| crystal | space group | functional | result |
|---|---|---|---|
| rock-salt MnO | Fm-3m | revPBE | cell volume V (Z = 4) 89.60 Å³ |
| triclinic Al3Sc6In2GaN12 | P-1 | DFT-PBEsol | volume of the unit cell 254.6 Å³; number of atoms in the cell 24 |
| stannite-type Cu2ZnGeS4 | - | DFT (LDA) | cell volume (Z = 2) 288.2 Å³; volume per atom 18.01 Å³ |
| β-TeO2 | Pbca | DFT-HSE06 | cell volume V 398.6 Å³; number of atoms in the cell 24 |